Cd$_{3}$ZnSe$_{4}$ (#6) by Stillinger-Weber (force field) -> unit-cell volume 211.0 Å³, number of formula units Z 1
CdWN2 (P63/mmc) by r2SCAN meta-GGA -> cell volume 91.54 Å³, number of atoms in the cell 8
MgThBr$_{6}$ (#12) by rVV10 -> unit-cell volume 522.8 Å³, number of atoms in the cell 16, volume per atom 32.67 Å³
Zn$_{2}$TiO$_{4}$ (#95) by r2SCAN meta-GGA -> unit cell volume (Z = 4) 301.6 Å³, volume per atom 10.77 Å³
Rb$_{2}$ZnF$_{2}$I$_{2}$ (#139) by r2SCAN meta-GGA -> unit cell volume 378.2 Å³, number of formula units Z 2
Ag2InAl2 (P4/mbm) by r2SCAN meta-GGA -> unit cell volume (10 atoms) 189.1 Å³, volume per atom 18.91 Å³
Sn$_{4}$SiC$_{5}$ (#160) by rev-vdW-DF2 -> volume of the conventional unit cell (hexagonal axes) 493.4 Å³, number of formula units Z 3
Ce$_{3}$Sb (#221) by DFT (PBE) -> cell volume V 108.2 Å³, number of formula units Z 1
chalcopyrite GaAlAs$_{2}$ by mBEEF -> cell volume V 366.8 Å³, number of atoms in the cell 16, volume per atom 22.92 Å³
WNi2 (P6/mmm) by r2SCAN meta-GGA -> cell volume (Z = 1) 36.31 Å³, volume per atom 12.10 Å³
RhIn$_{6}$ (#123) by DFT (PBEsol) -> unit cell volume 163.6 Å³, number of atoms in the cell 7
TaPt6Al (P4/mmm) by TM -> volume of the conventional unit cell 120.3 Å³, number of atoms in the cell 8
HfCuSn (F-43m) by r2SCAN meta-GGA -> cell volume V 233.9 Å³, number of atoms in the cell 12
Sc2AuIn (P4/mmm) by DFT-LDA -> conventional cell volume 78.06 Å³, number of formula units Z 1
In$_{2}$Ga$_{3}$As$_{4}$Bi (#119) by r2SCAN meta-GGA -> volume of the conventional unit cell (20 atoms) 533.2 Å³
CdGa$_{4}$P$_{4}$Se (#160) by r2SCAN meta-GGA -> volume of the conventional unit cell (hexagonal axes, Z = 3) 649.3 Å³
Cd$_{4}$SSe$_{2}$Te (#47) by DFT-LDA -> unit cell volume 179.9 Å³, number of formula units Z 1
MgRhCuGa (#47) by HISS (remark: doubtful: it relaxed to a cell whose proportions differ from the given one's by over 8%) -> unit cell volume 55.56 Å³, number of formula units Z 1
AgGaTe$_{2}$ (#5) by r2SCAN meta-GGA -> unit cell volume 245.7 Å³, number of atoms in the cell 8
rhombohedral CsGeBr3 (R3m) by PBEsol+D3 (remark: doubtful: this method may have relaxed the cell to another structure than the given one) -> volume of the conventional unit cell (hexagonal axes) 488.6 Å³, number of atoms in the cell 15, volume per atom 32.57 Å³
Ta$_{3}$C$_{2}$ (#167) by DFT (PBEsol) -> cell volume (hexagonal axes, Z = 6) 377.8 Å³
In$_{6}$P$_{5}$As (#156) by DFT (PBE) -> conventional cell volume 323.3 Å³, number of formula units Z 1, volume per atom 26.94 Å³
Tl$_{2}$Cu$_{2}$SnS$_{4}$ (#72) by HSEsol -> unit-cell volume 798.5 Å³, number of atoms in the cell 36
Li$_{15}$MgCu$_{8}$Sn$_{8}$ (#216) by r2SCAN meta-GGA -> volume of the unit cell 1979 Å³, number of formula units Z 4